formula & space group & system & method & density of states within about 0.4 eV of the Fermi level [states/eV per atom] \\
\hline
Yb4As3 & I-43d & neutral As vacancy, 28-atom cell & r²SCAN & 0.350 \\